MnPd12Au3 [P4/mmm], neutral Pd-on-Au antisite (site 1 of 2), 32-atom cell by r²SCAN+rVV10 (remark: doubtful) => spin polarization ratio near the Fermi energy -16.77 %, net spin magnetic moment per cell 14.26 Bohr magnetons